Simulation summary

Ag2Hf3OF12 (space group R-3m, no. 166) was studied in DFT-r2SCAN, where its rate of change of the band gap with pressure equals -51.4 meV/GPa, its calculated V(dE_g/dV) equals 3.89 eV, its calculated derivative of the smallest direct gap with respect to ln V equals 3.70 eV and its bulk modulus of elasticity equals 75.6 GPa.
BaIn2Si3O10 (space group P21/m) was studied in DFT-r2SCAN, where its rate of change of the band gap with pressure equals 59.6 meV/GPa, its calculated V(dE_g/dV) equals -7.08 eV, its calculated derivative of the smallest direct gap with respect to ln V equals -7.01 eV and its bulk modulus of elasticity equals 119 GPa.
Within DFT-r2SCAN, SrCu(CO3)2 (space group P-1, no. 2) is found to have a rate of change of the band gap with pressure of 31.5 meV/GPa, a calculated V(dE_g/dV) of -1.40 eV, a calculated derivative of the smallest direct gap with respect to ln V of 3.70 eV, a slope of ln(magnetic moment) vs. ln(volume) of 0.15 and a bulk modulus of elasticity of 44.4 GPa.
Y2CrO5 (space group Pnma) was studied in r2SCAN+U, where its rate of change of the band gap with pressure equals 7.6 meV/GPa, its calculated V(dE_g/dV) equals -1.08 eV, its calculated derivative of the smallest direct gap with respect to ln V equals -1.07 eV, its slope of ln(magnetic moment) vs. ln(volume) equals 0.25 and its bulk modulus of elasticity equals 142 GPa.